Cd1 In4 Mn1 O8 (#216) / r2SCAN+U / magnetic moment 0.00 μB per formula unit
Co1 Ge2 Ni2 (#12) / r²SCAN / magnetic moment per formula unit 0.00 μB
Co1 Hf1 V2 (#99) / r²SCAN (remark: the magnetic order is undecided) / magnetic moment 0.42 μB/formula unit
Ag2 Cu1 P1 Se3 Te1 (#31) / r²SCAN / total spin moment 0.00 μB/formula unit